* tetragonal O5 V1 W1 [I4mm]: DFT-r2SCAN volume of the conventional unit cell 231.7 Å³, number of formula units Z 2, volume per atom 16.55 Å³
* tetragonal Al4 Cu5 Zn1 [P4/mmm]: DFT-r2SCAN volume of the conventional unit cell 127.8 Å³, number of atoms in the cell 10
* trigonal K1 Mo2 O8 Tl3 [P3̄m1]: DFT-r2SCAN volume of the conventional unit cell (Z = 1) 269.8 Å³
* Pb2MgMoO6 [C2/m]: revPBE+U volume of the conventional unit cell (20 atoms) 266.2 Å³, volume per atom 13.31 Å³
* cubic Br3 Cs1 Hg1 [Pm3̄m]: r²SCAN+rVV10 volume of the conventional unit cell (Z = 1) 170.8 Å³
* tetragonal Ag2 Ca1 O4 [I4₁/a]: DFT-PBEsol volume of the conventional unit cell (28 atoms) 349.9 Å³, volume per atom 12.50 Å³
* LaAlSi [I41md]: PET-OMat-S (machine-learned potential) volume of the conventional unit cell 275.2 Å³, number of atoms in the cell 12, volume per atom 22.93 Å³
* trigonal lanthanum yttriate [P3m1]: SevenNet-l3i5+D3(BJ) (machine-learned potential) volume of the conventional unit cell 74.78 Å³, number of atoms in the cell 5
* tetragonal Al2 B1 P3 [I4̄m2]: DFT-PBEsol volume of the conventional unit cell 206.8 Å³, number of formula units Z 2
* RbLi2Sb [Fm-3m]: r²SCAN+rVV10 volume of the conventional unit cell 400.2 Å³, number of formula units Z 4
* orthorhombic Ga2 N2 V5 Zr1 [Amm2]: optPBE-vdW volume of the conventional unit cell (Z = 2) 258.1 Å³
* tetragonal Ge3 Ta5 [I4/mcm]: DFT-HSE06 volume of the conventional unit cell 526.4 Å³, number of atoms in the cell 32, volume per atom 16.45 Å³
* monoclinic Fe1 Si2 Ti2 [C2/m]: DFT-r2SCAN volume of the conventional unit cell 277.2 Å³, number of formula units Z 4
* SrCuFe2F8 [Cmmm]: DFT-r2SCAN volume of the conventional unit cell (Z = 2) 326.6 Å³, volume per atom 13.61 Å³
* Mg2SeTe [R-3m]: DFT-r2SCAN volume of the conventional unit cell (hexagonal axes, 12 atoms) 279.3 Å³, volume per atom 23.28 Å³
* monoclinic Co1 Ni1 Pt2 Si4 [Pm]: DFT-PBE volume of the conventional unit cell 109.8 Å³, number of formula units Z 1
* triclinic O8 S1 Sb2 [P1̄]: DFT-HSE06 volume of the conventional unit cell 288.4 Å³, number of atoms in the cell 22
* Ru3Pt3Ga [P1]: DFT-r2SCAN volume of the conventional unit cell (63 atoms) 917.3 Å³
* MgAuIn [F-43m]: DFT-PBEsol volume of the conventional unit cell (Z = 4) 264.7 Å³, volume per atom 22.06 Å³
* tetragonal Ga3 N1 P2 [I4̄m2]: PET-MAD-S 1.6 (machine-learned potential) volume of the conventional unit cell 203.1 Å³, number of atoms in the cell 12
* tetragonal silver aluminium telluride [P4̄m2]: r²SCAN+rVV10 volume of the conventional unit cell (4 atoms) 120.9 Å³, volume per atom 30.22 Å³
* hexagonal Ag2 As1 Ba2 P1 [P6̄m2]: DFT-PBEsol (remark: doubtful: it relaxed to a cell whose proportions differ from the given one's by over 8%) volume of the conventional unit cell 155.2 Å³, number of formula units Z 1
* rhombohedral Al1 As1 In1 Sb1 [R3m]: PET-MAD-S 1.6 (machine-learned potential) volume of the conventional unit cell (hexagonal axes) 343.4 Å³, number of formula units Z 3
* rhombohedral Br2 La2 S1 [R3̄m]: r²SCAN+rVV10 volume of the conventional unit cell (hexagonal axes) 453.8 Å³, number of formula units Z 3